Q: What does HSE06+D3 give for LiOH (P4/nmm, no. 129)?
A: The magnetic moment is 0.00 μB/formula unit.

Task: estimate the r²SCAN result for La2Co2Ga2N (C2/m, no. 12).
Answer: magnetic moment 0.00 μB/formula unit

Q: What does HSE give for YSc3O6 (Ia-3, no. 206)?
A: The magnetic moment is 0.00 μB/formula unit.

Q: What does r²SCAN give for SrRu2SiBi2 (R-3m, no. 166)?
A: The magnetic moment is 0.00 μB/formula unit.

Task: estimate the GGA-PBE result for L21 Rh2ZrSn.
Answer: magnetic moment 0.00 μB/formula unit

Task: estimate the r²SCAN result for WCo2Ni6 (C2/m, no. 12).
Answer: magnetic moment 4.94 μB/formula unit

Q: What does GGA-PBE give for Cs6NaBiTe (P-6, no. 174)?
A: The magnetic moment is 0.00 μB/formula unit.

Q: What does GGA-PBE give for LaTaO4 (P2/c)?
A: The magnetic moment is 0.00 μB/formula unit.